{"compound": "HgPtF6", "space_group": "R-3, No. 148", "method": "r²SCAN+rVV10", "conventional cell volume (hexagonal axes, Z = 3) [Å³]": 327.2}
{"compound": "Sn4Pd3", "space_group": "C2/m, No. 12", "method": "r2SCAN", "conventional cell volume [Å³]": 289.3, "number of atoms in the cell": 14, "volume per atom [Å³]": 20.66}
{"compound": "TlMgO6Cl", "space_group": "P312, No. 149", "method": "SevenNet-0 (machine-learned potential)", "conventional cell volume [Å³]": 107.9, "number of atoms in the cell": 9}
{"compound": "A15 triniobium tin", "space_group": "Pm-3n, No. 223", "method": "PBEsol", "conventional cell volume (8 atoms) [Å³]": 145.2, "volume per atom [Å³]": 18.15}
{"compound": "Zn7S5SeTe", "space_group": "R3m", "method": "PBEsol", "conventional cell volume (hexagonal axes) [Å³]": 876.7, "number of atoms in the cell": 42, "volume per atom [Å³]": 20.87}
{"compound": "PtNi2", "space_group": "I4/mmm", "method": "MACE-MPA-0 (machine-learned potential)", "conventional cell volume (6 atoms) [Å³]": 75.95}
{"compound": "Au2MgCaSi", "space_group": "I-4m2, No. 119", "method": "PBEsol+D3", "conventional cell volume [Å³]": 197.8, "number of formula units Z": 2, "volume per atom [Å³]": 19.78}
{"compound": "L21 SnPd2Tm", "method": "r2SCAN", "conventional cell volume [Å³]": 298.2, "number of formula units Z": 4}
{"compound": "Al3TiZr12", "space_group": "P4/mmm, No. 123", "method": "r2SCAN", "conventional cell volume [Å³]": 340.2, "number of atoms in the cell": 16, "volume per atom [Å³]": 21.26}
{"compound": "BeZnTe2", "space_group": "I-42d, No. 122", "method": "r²SCAN+rVV10", "conventional cell volume [Å³]": 403.0, "number of formula units Z": 4}
{"compound": "SnTe7S8O32", "space_group": "P1, No. 1", "method": "HSE06", "conventional cell volume [Å³]": 734.9, "number of atoms in the cell": 48}
{"compound": "VZr3Sb2As2", "space_group": "P-6m2, No. 187", "method": "r2SCAN", "conventional cell volume (16 atoms) [Å³]": 343.6}
{"compound": "Mn5Sc", "space_group": "F-43m, No. 216", "method": "HSE06", "remark": "not the ground state; doubtful", "conventional cell volume [Å³]": 460.8, "number of formula units Z": 4, "volume per atom [Å³]": 19.20}
{"compound": "Au8Cs2Rb2AsP3", "space_group": "C222, No. 21", "method": "r2SCAN", "conventional cell volume [Å³]": 1068, "number of formula units Z": 2, "volume per atom [Å³]": 33.38}
{"compound": "Ge3Si3N8", "space_group": "P-6, No. 174", "method": "r2SCAN", "conventional cell volume [Å³]": 158.4, "number of atoms in the cell": 14}
{"compound": "GeSi3", "space_group": "Cmcm, No. 63", "method": "r2SCAN", "conventional cell volume (16 atoms) [Å³]": 330.9}
{"compound": "CuLa2CsTeS3", "space_group": "Cmcm, No. 63", "method": "r2SCAN", "conventional cell volume [Å³]": 960.6, "number of atoms in the cell": 32}
{"compound": "ZrSi2N4", "space_group": "R-3, No. 148", "method": "r2SCAN", "conventional cell volume (hexagonal axes) [Å³]": 1518, "number of atoms in the cell": 126, "volume per atom [Å³]": 12.05}
{"compound": "fluorite-type nickel disilicide", "method": "PET-OMAD-S (machine-learned potential)", "conventional cell volume (12 atoms) [Å³]": 157.0, "volume per atom [Å³]": 13.08}
{"compound": "Nb5Ir4Rh", "space_group": "P4/mmm", "method": "PBEsol", "conventional cell volume (10 atoms) [Å³]": 155.1, "volume per atom [Å³]": 15.51}
{"compound": "InAlTe2", "space_group": "Cm", "method": "r2SCAN", "conventional cell volume [Å³]": 525.0, "number of formula units Z": 4, "volume per atom [Å³]": 32.81}
{"compound": "AuCu3-type Pt3Y", "method": "PBEsol", "conventional cell volume [Å³]": 67.07, "number of formula units Z": 1}
{"compound": "MgI2", "space_group": "R-3m", "method": "r²SCAN+D4+SOC", "conventional cell volume (hexagonal axes) [Å³]": 315.6, "number of formula units Z": 3, "volume per atom [Å³]": 35.07}
{"compound": "MgIrSn", "space_group": "P4/nmm", "method": "HSE06", "conventional cell volume [Å³]": 116.3, "number of formula units Z": 2}